First-principles data

crystalline TaAlN$_2$ on a-ZrO$_2$, interfacial oxygen 4.5 nm⁻² / r2SCAN (remark: a learned potential made the glass) / work function Φ of the detached electrode 5.699 eV
crystalline MoTaN2 on amorphous ZrO2 / r2SCAN (remark: a learned potential made the glass) / work function Φ of the detached electrode 3.533 eV / unrelaxed W$_{sep}$ 2.492 J/m^2
LuMo on a-ZrO$_2$ / r2SCAN (remark: a learned potential made the glass) / work function Φ of the detached electrode 3.17 eV / unrelaxed W$_{sep}$ 3.96 J/m^2
Zr$_3$Ir on a-Al$_2$O$_3$ / r2SCAN (remark: a learned potential made the glass) / work function Φ of the detached electrode 3.294 eV / unrelaxed W$_{sep}$ 3.381 J/m^2
crystalline Sc3Zr on amorphous Al2O3 / r2SCAN (remark: a learned potential made the glass) / work function Φ of the detached electrode 3.603 eV / unrelaxed W$_{sep}$ 4.724 J/m^2
crystalline Mo$_3$ZrN$_4$ on a-ZrO$_2$, interfacial oxygen 4.5 nm⁻² / r2SCAN (remark: a learned potential made the glass) / work function Φ of the detached electrode 5.795 eV
CoCu on a-ZrO$_2$ / r2SCAN (remark: a learned potential made the glass) / work function Φ of the detached electrode 4.38 eV / unrelaxed W$_{sep}$ 1.57 J/m^2
crystalline NbZrC$_2$ on a-HfO$_2$, interfacial oxygen 4.5 nm⁻² / r2SCAN (remark: a learned potential made the glass) / work function Φ of the detached electrode 4.692 eV
largely disordered Pd3Be on amorphous ZrO2 with 4.5 O/nm² between them / r2SCAN (remark: a learned potential made the glass) / work function Φ of the detached electrode 5.603 eV
NiPb on a-HfSiO$_4$ / r2SCAN (remark: a learned potential made the glass) / work function Φ of the detached electrode 3.915 eV / unrelaxed W$_{sep}$ 0.148 J/m^2
crystalline Ti3AlN4 on amorphous HfSiO4 with 7 O/nm² between them / r2SCAN (remark: a learned potential made the glass) / work function Φ of the detached electrode 5.718 eV
Ti$_3$Ir on a-ZrO$_2$ / r2SCAN (remark: a learned potential made the glass) / work function Φ of the detached electrode 3.607 eV / unrelaxed W$_{sep}$ 4.511 J/m^2
largely disordered PdY on amorphous HfSiO4 with 7 O/nm² between them / r2SCAN (remark: a learned potential made the glass) / work function Φ of the detached electrode 2.947 eV
largely disordered Mg3Ru on amorphous ZrO2 with 4.5 O/nm² between them / r2SCAN (remark: a learned potential made the glass) / work function Φ of the detached electrode 3.842 eV
crystalline Ta$_3$ScN$_4$ on a-ZrO$_2$, interfacial oxygen 4.5 nm⁻² / r2SCAN (remark: a learned potential made the glass) / work function Φ of the detached electrode 5.511 eV
crystalline W$_3$Pt on a-Al$_2$O$_3$, interfacial oxygen 4.5 nm⁻² / r2SCAN (remark: a learned potential made the glass) / work function Φ of the detached electrode 5.369 eV / unrelaxed W$_{sep}$ 2.268 J/m^2
crystalline Ti$_3$ZrC$_4$ on a-ZrO$_2$ / r2SCAN (remark: a learned potential made the glass) / work function Φ of the detached electrode 4.133 eV / unrelaxed W$_{sep}$ 1.701 J/m^2
crystalline Au on amorphous Al2O3 / r2SCAN (remark: a learned potential made the glass) / work function Φ of the detached electrode 5.268 eV / unrelaxed W$_{sep}$ 0.455 J/m^2
Zr$_3$La on a-Al$_2$O$_3$ / r2SCAN (remark: a learned potential made the glass) / work function Φ of the detached electrode 2.66 eV / unrelaxed W$_{sep}$ 3.07 J/m^2
largely disordered HfNi on a-HfO$_2$, interfacial oxygen 7 nm⁻² / r2SCAN (remark: a learned potential made the glass) / work function Φ of the detached electrode 4.675 eV